Tl3Cu2NiF9 (#164) by r2SCAN+U → enthalpy of formation -1.97 eV atom⁻¹